crystal & space group & theory & remark & result \\
\hline
AgO8S2Sc & C2/m & r2SCAN & - & hull distance 15 meV/atom; atomization energy per atom 4.83 eV/atom; density 3.48 g cm⁻³ \\
BaGa4O8Sr & Imm2 & r2SCAN & signs depend on the cell's orientation & piezo constant e15 0.18 C/m2; piezo constant e24 -0.09 C/m2; piezo constant e31 -0.03 C/m2; piezo constant e32 0.23 C/m2; piezo constant e33 -1.22 C/m2 \\
CsCu3Er2S5 & Cmcm & r2SCAN & has imaginary modes & most imaginary phonon frequency -57 cm-1; maximum phonon wavenumber 346 cm-1; highest long-wavelength LO phonon frequency ωLO 345 cm-1 \\
As2SSe2 & C2/m & rMS-RPBEl & doubtful: it includes the strain energy of another functional's geometry & formation energy per atom -0.02 eV/atom \\
La2RhGa3 & Fmmm & r2SCAN & - & N(EF) 0.67 per eV per atom \\
BaBiP2Pd4 & P4/mmm & r2SCAN & - & resistivity–mean free path product along the worst axis 92.0 ×10⁻¹⁶ Ω m² \\
CrF8InNa2 & Cmmm & r2SCAN+U & - & m*_DOS (electrons) 7.2 m_0; conduction-band effective DOS at 300 K 4.9e+20 per cm³; splitting between the lowest CB and the next like-spin CB 0.53 eV; energy separation to the opposite-spin conduction band minimum 0.18 eV; valence-band density-of-states effective mass 16 m_0; valence-band effective DOS at 300 K 1.7e+21 per cm³ \\
CrCs2NiSe4 & C2/c & r2SCAN+rVV10 & - & hull distance 61 meV/atom; atomization energy per atom 3.53 eV/atom; density 4.74 g cm⁻³ \\